{"formula": "triclinic C12H14N4O8P2", "sg": "P-1", "xc": "r2SCAN+rVV10", "C 2p electron count per atom (filled states)": 2.8, "band center ε_2p − E_VBM of occupied C states [eV]": -4.63, "H 1s electron count per atom (filled states)": 0.6, "band center ε_1s − E_VBM of occupied H states [eV]": -6.00, "P 3p electron count per atom (filled states)": 1.1, "band center ε_3p − E_VBM of occupied P states [eV]": -5.03}
{"formula": "monoclinic Fe2Pd8Sb", "sg": "C2/m", "xc": "r²SCAN", "single-crystal elastic constant C46 [GPa]": 2.2}
{"formula": "MgZnGeO4", "sg": "P4122", "xc": "r²SCAN", "highest thickness-shear piezoelectric coupling K² [%]": 0.0, "maximum effective transverse piezoelectric stress constant of a clamped thin film [C/m²]": 0.03, "(e_31,f²/ε)_max [GPa]": 0.01}
{"formula": "tetragonal CoIrPt", "sg": "I4mm", "xc": "r²SCAN", "real permittivity ε′ at 633 nm": -21, "Im(ε) at 633 nm": 32}
{"formula": "orthorhombic ScInSn", "sg": "Cmcm", "xc": "r²SCAN", "Sc 3d electron count per atom (filled states)": 1.9, "centre of gravity of the occupied Sc 3d states with respect to the Fermi energy [eV]": -1.59, "In 5s electron count per atom (filled states)": 1.2, "centre of gravity of the occupied In 5s states with respect to the Fermi energy [eV]": -5.35, "In 5p electron count per atom (filled states)": 2.1, "centre of gravity of the occupied In 5p states with respect to the Fermi energy [eV]": -3.24}
{"formula": "Ca4P2Te", "sg": "I-42d", "case": "at 300 K", "xc": "r2SCAN+rVV10", "lattice contribution to the thermal conductivity parallel to a [W/(m K)]": 1.8, "lattice thermal conductivity along [010] [W/(m K)]": 1.8, "c-axis lattice thermal conductivity [W/(m K)]": 2.2}
{"formula": "Hf7TiO16", "sg": "P1", "xc": "r²SCAN", "single-crystal elastic constant C24 [GPa]": -23.5, "single-crystal elastic constant C25 [GPa]": 19.5, "single-crystal elastic constant C26 [GPa]": 1.2, "single-crystal elastic constant C34 [GPa]": -36.8, "single-crystal elastic constant C35 [GPa]": 19.8, "single-crystal elastic constant C36 [GPa]": 15.6}
{"formula": "half-Heusler HoPdBi", "case": "free carriers (electrons)", "xc": "r2SCAN+SOC", "remark": "The undoped crystal's own electrons and holes change the coefficient by 10 μV/K or more up to 10¹⁹ per cm³ at 300 K, up to 10²⁰ at 600 K and up to 10²⁰ at 900 K, and the second set's often at heavier doping and lower temperature too. Those values hang on the gap, and on giving electrons and holes the same relaxation time. In the DFT code and without spin-orbit coupling, HSE06 gives these bands a gap of 0.15 eV", "thermopower at 600 K for a doping level of 1e+18 cm⁻³ [μV K⁻¹]": -45, "thermopower at 600 K for a doping level of 1e+19 cm⁻³ [μV K⁻¹]": -80, "thermopower at 600 K for a doping level of 1e+20 cm⁻³ [μV K⁻¹]": -215, "thermopower at 600 K for a doping level of 1e+21 cm⁻³ [μV K⁻¹]": -100}